We ran MACE-MPA-0 (machine-learned potential) on YAl2Ga2 (I4/mmm) and found that its unit cell volume (10 atoms) is 195.4 Å³.
When GaIr2Sc (Fm-3m) is calculated with DFT (PBEsol), the unit cell volume is 236.4 Å³ and the number of atoms in the cell is 16.
When Pb3Sr (Pm-3m) is calculated with r2SCAN meta-GGA, the volume of the conventional unit cell (Z = 1) is 125.7 Å³ and the volume per atom is 31.43 Å³.
When alpha-GeSe (Pnma) is calculated with rev-vdW-DF2, the volume of the conventional unit cell is 188.7 Å³ and the number of atoms in the cell is 8.
We ran r2SCAN meta-GGA on CrMnP2Yb (I-4m2) and found that its cell volume V (10 atoms) is 166.2 Å³.
We ran r2SCAN+U on CsNiO2 (C2/c) and found that its unit cell volume (Z = 4) is 353.3 Å³ and its volume per atom is 22.08 Å³.
We ran WC on HfSb2Se2Sr (P4mm) and found that its unit cell volume is 149.9 Å³, its number of atoms in the cell is 6 and its volume per atom is 24.99 Å³.
When AlRuVO5 (P21/c) is calculated with r2SCAN+U, the volume of the unit cell (32 atoms) is 305.0 Å³.
When GeScSe3 (Cmc21) is calculated with rev-vdW-DF2, the cell volume is 479.5 Å³ and the number of atoms in the cell is 20.
When PrPdGa (Pnma) is calculated with r2SCAN meta-GGA, the volume of the conventional unit cell is 254.5 Å³ and the number of atoms in the cell is 12.
When elpasolite (AlF6K2Na) is calculated with PBE+D3, the unit cell volume is 556.5 Å³ and the number of formula units Z is 4.
When MgTe5Zn4 (I-4) is calculated with PET-OMat-S (machine-learned potential), the unit cell volume is 610.6 Å³ and the number of formula units Z is 2.
When RaO (P63/mmc) is calculated with PET-MAD-S 1.6 (machine-learned potential), the cell volume (4 atoms) is 90.43 Å³.
We ran DFT (PBEsol) on Co2FeNi4Pd (Pmmm) and found that its volume of the unit cell (8 atoms) is 88.58 Å³.
When K2La2O10Zr3 (I4/mmm) is calculated with CHGNet 0.3.0 (machine-learned potential), the cell volume (34 atoms) is 534.8 Å³.
We ran DFT (PBEsol) on H6Rb3Rh (Fm-3m) and found that its volume of the unit cell (Z = 4) is 637.7 Å³.
When GaLu3O (Pm-3m) is calculated with MACE-MPA-0 (machine-learned potential), the conventional cell volume is 99.23 Å³, the number of formula units Z is 1 and the volume per atom is 19.85 Å³.
When AlAuTiZn (F-43m) is calculated with AM05, the conventional cell volume is 248.1 Å³ and the number of atoms in the cell is 16.
When B4Mn3O12Pb (R32) is calculated with r2SCAN+U, the conventional cell volume (hexagonal axes, Z = 3) is 609.0 Å³.
We ran r2SCAN meta-GGA on Ag2CuNiO4 (P2/m) and found that its conventional cell volume (8 atoms) is 91.97 Å³.
We ran DFT (PBE) on IrPt3Ge4 (Pm) and found that its cell volume V (Z = 1) is 133.4 Å³ and its volume per atom is 16.68 Å³.
We ran HSE06 hybrid DFT on Hf4Ru5Zn (P4/mmm) and found that its volume of the conventional unit cell is 161.6 Å³, its number of atoms in the cell is 10 and its volume per atom is 16.16 Å³.
When CdCuInS3 (Cm) is calculated with HSE06 hybrid DFT, the unit cell volume is 273.8 Å³, the number of formula units Z is 2 and the volume per atom is 22.82 Å³.
When TlCd2AuTe3 (P63/mmc) is calculated with r2SCAN+rVV10, the cell volume V (Z = 2) is 450.8 Å³ and the volume per atom is 32.20 Å³.